DFT results

r2SCAN meta-GGA gives Ra(HF₂)₂ (Fddd, #70) an electron density of states mass of 0.52 m_e, an effective density of conduction states at 300 K of 9.4e+18 per cm³, a distance to the next conduction band of 1.83 eV, a hole mass of 10 m_e, a hole density of states mass of 15 m_e and an effective density of valence states at 300 K of 1.4e+21 per cm³. r2SCAN meta-GGA predicts that CaGa₂O₄ (Pbcm, #57) has an electron density of states mass of 0.33 m_e, an effective density of conduction states at 300 K of 4.7e+18 per cm³, a distance to the next conduction band of 1.60 eV, a hole mass of 6.4 m_e, a hole density of states mass of 7.8 m_e and an effective density of valence states at 300 K of 5.5e+20 per cm³. r2SCAN meta-GGA gives KHg(SCN)₃ (P2₁/m, #11) an electron density of states mass of 1.5 m_e, an effective density of conduction states at 300 K of 4.7e+19 per cm³, a distance to the next conduction band of 0.43 eV, a hole mass of 2.9 m_e, a hole density of states mass of 2.8 m_e and an effective density of valence states at 300 K of 1.2e+20 per cm³. r2SCAN+rVV10 gives C₁₂H₃₀IN₆NaO₆ (R3̄, #148) an electron density of states mass of 0.66 m_e, an effective density of conduction states at 300 K of 1.3e+19 per cm³, a distance to the next conduction band of 1.41 eV, a hole mass of 15 m_e, a hole density of states mass of 12 m_e and an effective density of valence states at 300 K of 1e+21 per cm³. r2SCAN meta-GGA gives Ba₃WO₅Br₂ (Cmcm, #63) an electron density of states mass of 4.6 m_e, an effective density of conduction states at 300 K of 2.5e+20 per cm³, a distance to the next conduction band of 0.01 eV, a hole mass of 2.8 m_e, a hole density of states mass of 4.0 m_e and an effective density of valence states at 300 K of 2e+20 per cm³. r2SCAN+rVV10 predicts that Y₂SiCl₂ (R3̄m, #166) has an electron density of states mass of 1.8 m_e, an effective density of conduction states at 300 K of 5.8e+19 per cm³, a distance to the next conduction band of 2.22 eV, a hole mass of 0.98 m_e, a hole density of states mass of 2.4 m_e and an effective density of valence states at 300 K of 9.4e+19 per cm³. r2SCAN meta-GGA gives Pb4Zr2Sb2O13 (Imm2) an electron density of states mass of 0.37 m_e, an effective density of conduction states at 300 K of 5.8e+18 per cm³, a distance to the next conduction band of 1.66 eV, a hole mass of 1.5 m_e, a hole density of states mass of 1.5 m_e and an effective density of valence states at 300 K of 4.8e+19 per cm³. r2SCAN+rVV10 predicts that C₁₀H₈F₃NO (P1̄, #2) has an electron density of states mass of 3.2 m_e, an effective density of conduction states at 300 K of 1.4e+20 per cm³, a distance to the next conduction band of 0.38 eV, a hole mass of 11 m_e, a hole density of states mass of 7.9 m_e and an effective density of valence states at 300 K of 5.6e+20 per cm³. r2SCAN meta-GGA gives Rb2SrAs2O7 (C2/c) an electron density of states mass of 0.48 m_e, an effective density of conduction states at 300 K of 8.3e+18 per cm³, a distance to the next conduction band of 0.78 eV, a hole mass of 4.7 m_e, a hole density of states mass of 4.5 m_e and an effective density of valence states at 300 K of 2.4e+20 per cm³. r2SCAN+rVV10 gives MoTeSe (R3m) an electron density of states mass of 2.0 m_e, an effective density of conduction states at 300 K of 7.3e+19 per cm³, a distance to the next conduction band of 0.73 eV, a hole mass of 1.1 m_e, a hole density of states mass of 1.1 m_e and an effective density of valence states at 300 K of 3e+19 per cm³. r2SCAN+rVV10 gives C2HCl5 (P21/c) an electron density of states mass of 2.6 m_e, an effective density of conduction states at 300 K of 1e+20 per cm³, a distance to the next conduction band of 0.07 eV, a hole mass of 3.1 m_e, a hole density of states mass of 5.4 m_e and an effective density of valence states at 300 K of 3.2e+20 per cm³. r2SCAN meta-GGA predicts that Ba₅(PO₄)₃Cl (P6₃/m, #176) has an electron density of states mass of 0.84 m_e, an effective density of conduction states at 300 K of 1.9e+19 per cm³, a distance to the next conduction band of 0.18 eV, a hole mass of 11 m_e, a hole density of states mass of 12 m_e and an effective density of valence states at 300 K of 9.9e+20 per cm³. r2SCAN meta-GGA gives CaZn2N2 (P-3m1) an electron density of states mass of 0.16 m_e, an effective density of conduction states at 300 K of 1.6e+18 per cm³, a distance to the next conduction band of 2.47 eV, a hole mass of 0.73 m_e, a hole density of states mass of 1.4 m_e and an effective density of valence states at 300 K of 4e+19 per cm³. r2SCAN+U gives LuVO₃ (Pnma, #62) an electron density of states mass of 5.2 m_e, an effective density of conduction states at 300 K of 2.9e+20 per cm³, a distance to the next conduction band of its spin of 0.00 eV, a distance to the conduction bottom of the other spin of 0.98 eV, a hole mass of 7.4 m_e and a hole density of states mass of 9.0 m_e. r2SCAN meta-GGA predicts that La₃Hf₂O₄N₃ (Imm2, #44) has an electron density of states mass of 2.0 m_e, an effective density of conduction states at 300 K of 7.2e+19 per cm³, a distance to the next conduction band of 0.31 eV, a hole mass of 0.99 m_e, a hole density of states mass of 1.6 m_e and an effective density of valence states at 300 K of 4.9e+19 per cm³. r2SCAN meta-GGA gives K₃Li₂PdF₉ (P3̄m1, #164) an electron density of states mass of 8.3 m_e, an effective density of conduction states at 300 K of 6e+20 per cm³, a distance to the next conduction band of 0.09 eV, a hole mass of 5.0 m_e, a hole density of states mass of 9.1 m_e and an effective density of valence states at 300 K of 6.9e+20 per cm³.